Crystal; Symmetry; System; Theory; Result
Ag1 Hf4 Pt1; P4/mmm, #123; -; r2SCAN; "E above hull 30 meV/atom; crystal binding energy relative to isolated atoms 6.11 eV per atom; D(EF) 0.54 per eV per atom; γ_band 7.62 mJ/(mol K²); ρ 14.14 g cm⁻³; formation energy per atom including spin-orbit coupling -0.441 eV per atom"
Cu1 Ni1 Rh1 Zn1(1 1 0) slab; F4̄3m, #216; 6.1 Å slab; PBEsol+DMFT; γel 31.552 mJ/(mol K²)